First-principles data

CoMn2O4 [I41/amd] / r2SCAN+U, with HSE06's ε∞ / static dielectric constant ε_0: 11
GaPS₂SeTe [P1, no. 1] / PBEsol / static dielectric constant ε_0: 12
CaN₅OTa₃ [P3₁, no. 144] / HSE06 / static dielectric constant ε_0: 48
diopside (CaMgO₆Si₂) / HSEsol / static dielectric constant ε_0: 8 [experiment: static permittivity 7.16 (diopside)]
B₃N₂P [C222, no. 21] / PBEsol (remark: doubtful) / static dielectric constant ε_0: 9
Li2YScSe4 [P2/m] / r2SCAN / static dielectric constant ε_0: 21
Al₃BN₄ [P4̄3m, no. 215], (110)-plane biaxial strain: +0.5% / r2SCAN+D4 / static dielectric constant ε_0: 10